Simulation summary

We ran HISS on neutral tin on the palladium site (SnPd) in Sr5Pd2Sn (space group Fmmm) (32-atom supercell) and found that its N(E) within ~0.4 eV of EF is 0.441 states/eV per atom.

We ran r2SCAN meta-GGA on Ba2Lu2O5 (space group Ima2) and found that its F_vib(50 K) is 46 meV atom⁻¹, its F_vib(100 K) is 42 meV atom⁻¹, its F_vib(200 K) is 26 meV atom⁻¹, its F_vib(298 K) is 1 meV atom⁻¹, its F_vib(600 K) is -116 meV atom⁻¹ and its F_vib(1000 K) is -328 meV atom⁻¹.

When CsAg3Se2 (space group P-3m1) is calculated with r2SCAN+rVV10 shifted to the HSE06 gap, the n(0) is 2.29, the electronic part of the relative permittivity (εel) is 5.23, the n(589 nm) is 2.46, the double refraction at long wavelengths is 0.055, the birefringence at 589 nm is 0.108 and the Abbe number is 8.8.

We ran r2SCAN meta-GGA on Sc2VAuN (space group P4/mmm) and found that its D(EF) is 0.42 per eV per atom.